Computed values

NbHfN₂ in Pmmn was studied in PET-MAD-S 1.6 (machine-learned potential), where its volume of the unit cell equals 88.56 Å³ and its number of formula units Z equals 2. Ga₂In₂Te₃S₃ in Cm was studied in rev-vdW-DF2, where its volume of the conventional unit cell (20 atoms) equals 545.2 Å³. Ru₂TaTi in Fm3̄m was studied in DFT (PBE), where its unit cell volume equals 245.1 Å³ and its number of atoms in the cell equals 16. Ti2Ni2Be15 in R-3m was studied in r2SCAN meta-GGA, where its unit-cell volume (hexagonal axes) equals 514.1 Å³ and its number of atoms in the cell equals 57. Within DFT (PBE), VTa₃O₁₀ in Pmm2 is found to have a volume of the conventional unit cell of 173.9 Å³ and a number of atoms in the cell of 14. Within r2SCAN+U+rVV10, iron(III) tantalate (FeTaO₄) in P2₁/c is found to have a cell volume V (24 atoms) of 284.9 Å³ and a volume per atom of 11.87 Å³. Within PBE+U, cupric oxide (CuO) in P4₂/mmc is found to have a conventional cell volume of 43.70 Å³ and a number of formula units Z of 2. Within PET-OMat-S (machine-learned potential), Sn₂Fe₃ in R3̄m is found to have a conventional cell volume (hexagonal axes) of 487.3 Å³, a number of atoms in the cell of 30 and a volume per atom of 16.24 Å³. NbFeCa₂O₆ in P2₁/c was studied in r2SCAN+U, where its unit cell volume equals 233.8 Å³ and its number of atoms in the cell equals 20. Within DFT (PBEsol), Fe₆Mn in C2/m (remark: not the ground state; doubtful) is found to have a volume of the unit cell (Z = 2) of 139.9 Å³ and a volume per atom of 9.991 Å³. Within MACE-MPA-0+D3(BJ) (machine-learned potential), GaIn₅As₂P₂Sb₂ in C2 is found to have a unit cell volume of 684.6 Å³ and a number of atoms in the cell of 24. Dy₄B₇N₇Cl₁₂ in P3 was studied in r2SCAN+rVV10, where its conventional cell volume (Z = 1) equals 594.3 Å³.